First-principles data

Formula; Space group; Case; Method; r2SCAN-calculated adhesion work W_adh at the interface with MgO(001) [J m-2]; r2SCAN ratio of work of adhesion on MgO(001) to work of cohesion
V3WB2; Amm2; partner: MgO(001), face: (0 0 1); r2SCAN meta-GGA; 2.40; 0.32